Simulation summary

r²SCAN+rVV10 run on NaRbSe3Th (space group P21/m) finished: mean Bader charge (Rb) = 0.78 e, mean Bader charge (Na) = 0.86 e, mean Bader charge (Th) = 2.23 e, mean Bader charge (Se) = -1.29 e